Simulation summary

Crystal; Space group; Theory; Calculated E_g [eV]
BaGe6; Cmcm; DFT (r2SCAN); 0.00